## ordered Sc0.25Ga0.25Al0.5N in P3m1
DFT (r2SCAN) results
unit cell volume (8 atoms): 93.20 Å³

## SrCdS2O8 in R-3
DFT-PBEsol results
conventional cell volume (hexagonal axes, 36 atoms): 448.9 Å³

## BeGeSb2 in P3m1
DFT-PBEsol results
unit cell volume (Z = 1): 100.0 Å³
volume per atom: 25.00 Å³

## SrCdOTe in Cmc2_1
DFT-PBEsol results
unit cell volume (16 atoms): 410.8 Å³
volume per atom: 25.67 Å³

## BaSiO3 in R-3m
AM05 results
volume of the conventional unit cell (hexagonal axes, 45 atoms): 532.2 Å³

## Zn2GeTe3 in P3m1
rev-vdW-DF2 results
unit cell volume: 190.1 Å³
number of formula units Z: 1
volume per atom: 31.69 Å³

## Hg2ZnTe3 in Immm
DFT (r2SCAN) results
conventional cell volume: 321.0 Å³
number of atoms in the cell: 12

## Sr4CaZn in P4/mmm
hybrid DFT (HSE06) results
cell volume (6 atoms): 273.8 Å³